First-principles data

Ag₃PdSc₄ (P4/mmm), neutral Ag vacancy, 2h site at (0.5, 0.5, 0.25), Ag-rich conditions | r2SCAN | defect formation energy 1.39 eV
SnTe₃Tl₄ (I4/mcm) | r2SCAN + spin-orbit coupling | valence spin splitting 0.00 meV | valence spin splitting coefficient α 0.00 eV Å | conduction spin splitting 0.00 meV | conduction spin splitting coefficient α 0.00 eV Å
CsCuO (I4₁/acd), temperature: 300 | r2SCAN+U | lattice thermal conductivity along c at 300 K by the Boltzmann equation in r2SCAN+U 0.61 W/(m K)
GeRb₄SnZn₂ (Amm2) | r2SCAN shifted to the HSE06 gap | calculated onset above band gap 0.33 eV | onset of direct absorption at 10 per μm 1.76 eV | direct absorption at 589 nm 37 per μm | efficiency of an ideal solar cell 0.5 μm thick by direct absorption 20.0 %